Calculated properties

PET-MAD predicts that the pyrite-type OsSe$_2$(100) surface has an adsorption energy of whole CH4 by a learned potential, which relaxed the structures of -0.35 eV.